First-principles data

| compound | space group | functional | result |
|---|---|---|---|
| BiSn$_3$Ag$_4$Ba$_2$ | P-4m2 | r2SCAN | E$_{hull}$ 52 meV per atom; cohesive energy E$_c$ 3.17 eV atom⁻¹; DOS(E$_F$) 0.47 per eV per atom; bare Sommerfeld coefficient 11.2 mJ/(mol K²); mass density 7.67 g cm⁻³; ΔH$_f$ (incl. SOC) -0.404 eV atom⁻¹ |
| κ-CoMo$_4$Hf$_9$ | - | r2SCAN | E$_{hull}$ 0.0 meV per atom; cohesive energy E$_c$ 6.18 eV atom⁻¹; DOS(E$_F$) 0.87 per eV per atom; bare Sommerfeld coefficient 28.6 mJ/(mol K²); mass density 12.48 g cm⁻³; ΔH$_f$ (incl. SOC) -0.154 eV atom⁻¹ |
| Al$_2$Mn$_2$LaC | P4/mmm | r2SCAN | E$_{hull}$ 97 meV per atom; cohesive energy E$_c$ 4.46 eV atom⁻¹; DOS(E$_F$) 0.38 per eV per atom; bare Sommerfeld coefficient 5.46 mJ/(mol K²); mass density 5.31 g cm⁻³ |
| Al$_2$GaCo$_3$ | P4/mmm | r2SCAN | E$_{hull}$ 0.0 meV per atom; cohesive energy E$_c$ 4.46 eV atom⁻¹; DOS(E$_F$) 0.20 per eV per atom; bare Sommerfeld coefficient 2.82 mJ/(mol K²); mass density 7.24 g cm⁻³ |
| IrAu4Zn5 | P4/mmm | r2SCAN | E$_{hull}$ 12 meV per atom; cohesive energy E$_c$ 3.04 eV atom⁻¹; DOS(E$_F$) 0.24 per eV per atom; bare Sommerfeld coefficient 5.6 mJ/(mol K²); mass density 14.3 g cm⁻³; ΔH$_f$ (incl. SOC) -0.229 eV atom⁻¹ |
| AlGa$_{14}$Zn | P4/mmm | r2SCAN | E$_{hull}$ 132 meV per atom; cohesive energy E$_c$ 2.67 eV atom⁻¹; DOS(E$_F$) 0.34 per eV per atom; bare Sommerfeld coefficient 12.6 mJ/(mol K²); mass density 6.36 g cm⁻³ |
| Zn$_2$Pt$_9$Mg | P4/mmm | r2SCAN | E$_{hull}$ 0.0 meV per atom; cohesive energy E$_c$ 5.10 eV atom⁻¹; DOS(E$_F$) 0.90 per eV per atom; bare Sommerfeld coefficient 25.6 mJ/(mol K²); mass density 17.74 g cm⁻³; ΔH$_f$ (incl. SOC) -0.425 eV atom⁻¹ |
| SnAlY | I4$_1$md | r2SCAN | E$_{hull}$ 136 meV per atom; cohesive energy E$_c$ 4.13 eV atom⁻¹; DOS(E$_F$) 0.14 per eV per atom; bare Sommerfeld coefficient 0.96 mJ/(mol K²); mass density 5.33 g cm⁻³; ΔH$_f$ (incl. SOC) -0.476 eV atom⁻¹ |
| Pd$_3$TaTi$_4$ | Pmmm | r2SCAN | E$_{hull}$ 55 meV per atom; cohesive energy E$_c$ 5.27 eV atom⁻¹; DOS(E$_F$) 0.93 per eV per atom; bare Sommerfeld coefficient 17.52 mJ/(mol K²); mass density 8.96 g cm⁻³; ΔH$_f$ (incl. SOC) -0.395 eV atom⁻¹ |
| Cu$_3$Pd$_4$As$_2$ | P-3m1 | r2SCAN | E$_{hull}$ 76 meV per atom; cohesive energy E$_c$ 3.93 eV atom⁻¹; DOS(E$_F$) 0.31 per eV per atom; bare Sommerfeld coefficient 6.66 mJ/(mol K²); mass density 10.03 g cm⁻³ |
| InZrHf | I4mm | r2SCAN | E$_{hull}$ 41 meV per atom; cohesive energy E$_c$ 5.07 eV atom⁻¹; DOS(E$_F$) 0.44 per eV per atom; bare Sommerfeld coefficient 3.12 mJ/(mol K²); mass density 9.51 g cm⁻³; ΔH$_f$ (incl. SOC) -0.261 eV atom⁻¹ |
| ZnCu$_{11}$ | P2/m | r2SCAN | E$_{hull}$ 2 meV per atom; cohesive energy E$_c$ 3.72 eV atom⁻¹; DOS(E$_F$) 0.28 per eV per atom; bare Sommerfeld coefficient 8.0 mJ/(mol K²); mass density 9.12 g cm⁻³ |
| Al$_4$Zn$_3$ | P6/mmm | r2SCAN | E$_{hull}$ 104 meV per atom; cohesive energy E$_c$ 2.58 eV atom⁻¹; DOS(E$_F$) 0.34 per eV per atom; bare Sommerfeld coefficient 5.60 mJ/(mol K²); mass density 4.61 g cm⁻³ |
| Cu2ZnSbS4 | I-42m | r2SCAN | E$_{hull}$ 101 meV per atom; cohesive energy E$_c$ 3.35 eV atom⁻¹; DOS(E$_F$) 0.41 per eV per atom; bare Sommerfeld coefficient 7.76 mJ/(mol K²); mass density 4.49 g cm⁻³; ΔH$_f$ (incl. SOC) -0.393 eV atom⁻¹ |
| CuCa$_2$As$_2$ | C2/m | r2SCAN | E$_{hull}$ 87 meV per atom; cohesive energy E$_c$ 3.76 eV atom⁻¹; DOS(E$_F$) 0.07 per eV per atom; bare Sommerfeld coefficient 0.80 mJ/(mol K²); mass density 4.41 g cm⁻³ |
| GaMgCe | P-62m | r2SCAN | E$_{hull}$ 0.0 meV per atom; cohesive energy E$_c$ 3.33 eV atom⁻¹; DOS(E$_F$) 0.14 per eV per atom; bare Sommerfeld coefficient 1.02 mJ/(mol K²); mass density 5.24 g cm⁻³ |
| Al$_4$Ni$_2$Sc$_3$ | P-6 | r2SCAN | E$_{hull}$ 12 meV per atom; cohesive energy E$_c$ 4.60 eV atom⁻¹; DOS(E$_F$) 0.30 per eV per atom; bare Sommerfeld coefficient 6.30 mJ/(mol K²); mass density 4.01 g cm⁻³ |
| Pd$_2$SrSbAs | P4/nmm | r2SCAN | E$_{hull}$ 0.0 meV per atom; cohesive energy E$_c$ 3.93 eV atom⁻¹; DOS(E$_F$) 0.44 per eV per atom; bare Sommerfeld coefficient 5.25 mJ/(mol K²); mass density 7.58 g cm⁻³; ΔH$_f$ (incl. SOC) -0.846 eV atom⁻¹ |
| MnPd3Pt | Cmcm | r2SCAN | E$_{hull}$ 91 meV per atom; cohesive energy E$_c$ 4.49 eV atom⁻¹; DOS(E$_F$) 0.92 per eV per atom; bare Sommerfeld coefficient 10.90 mJ/(mol K²); mass density 12.56 g cm⁻³; ΔH$_f$ (incl. SOC) -0.248 eV atom⁻¹ |
| Zr2VS4 | C2/m | r2SCAN | E$_{hull}$ 27 meV per atom; cohesive energy E$_c$ 5.66 eV atom⁻¹; DOS(E$_F$) 0.35 per eV per atom; bare Sommerfeld coefficient 5.81 mJ/(mol K²); mass density 4.50 g cm⁻³ |
| Sn$_2$InTe$_4$ | I-42d | r2SCAN+rVV10 | E$_{hull}$ 56 meV per atom; cohesive energy E$_c$ 3.06 eV atom⁻¹; DOS(E$_F$) 0.29 per eV per atom; bare Sommerfeld coefficient 4.69 mJ/(mol K²); mass density 6.06 g cm⁻³; ΔH$_f$ (incl. SOC) -0.255 eV atom⁻¹ |
| LaPd2Pt | P4/mmm | r2SCAN | E$_{hull}$ 33 meV per atom; cohesive energy E$_c$ 5.32 eV atom⁻¹; DOS(E$_F$) 0.26 per eV per atom; bare Sommerfeld coefficient 2.44 mJ/(mol K²); mass density 12.19 g cm⁻³; ΔH$_f$ (incl. SOC) -0.837 eV atom⁻¹ |
| Sn$_2$Rh$_3$Mg$_2$ | R-3m | r2SCAN | E$_{hull}$ 65 meV per atom; cohesive energy E$_c$ 4.29 eV atom⁻¹; DOS(E$_F$) 0.58 per eV per atom; bare Sommerfeld coefficient 9.52 mJ/(mol K²); mass density 8.02 g cm⁻³; ΔH$_f$ (incl. SOC) -0.535 eV atom⁻¹ |
| CuRhSrGe$_2$ | I-4m2 | r2SCAN | E$_{hull}$ 84 meV per atom; cohesive energy E$_c$ 4.32 eV atom⁻¹; DOS(E$_F$) 0.58 per eV per atom; bare Sommerfeld coefficient 6.85 mJ/(mol K²); mass density 7.01 g cm⁻³ |